Simulation summary

Calculations on the hafnium carbide (100)/lutetium pyrosilicate (010) interface, lattice match 2 with r2SCAN+rVV10 yield a shortest interfacial contact distance of 2.29 Å and an interface dipole of 1.55 eV.
Calculations on the ZrIr3(100)/hexagonal copper aluminum oxide (10-10) interface with r2SCAN+rVV10 yield a shortest interfacial contact distance of 2.11 Å and an interface dipole of 0.391 eV.
Calculations on P-62m Pd2Si(0001) on R-3m Sb2Te3(0001) with r2SCAN+rVV10 yield a shortest interfacial contact distance of 2.69 Å and an interface dipole of 0.29 eV.
With r2SCAN+rVV10, we obtain for the CoPt(001)/manganese(II) fluoride (100) interface a shortest interfacial contact distance of 1.99 Å and an interface dipole of -0.896 eV.
With r2SCAN+rVV10, we obtain for the Sc3InN(110)/yttrium borate (100) interface a shortest interfacial contact distance of 2.02 Å and an interface dipole of 0.71 eV.
With r2SCAN+rVV10, we obtain for Fm-3m LaMg3(110) on I41/a BaMoO4(112) a shortest interfacial contact distance of 1.94 Å and an interface dipole of 0.577 eV.
Calculations on the PdCoO2(01-12)/monoclinic hafnium oxide (11-1) interface with r2SCAN+rVV10 yield a shortest interfacial contact distance of 1.86 Å and an interface dipole of 0.0121 eV.
Calculations on the β-W(110)/indium phosphide (110) interface with r2SCAN+rVV10 yield a shortest interfacial contact distance of 2.35 Å and an interface dipole of -0.73 eV.